Calculated properties

petedunnite (CaZnSi$_{2}$O$_{6}$) by DFT-r2SCAN -> unit cell volume 444.0 Å³, number of atoms in the cell 40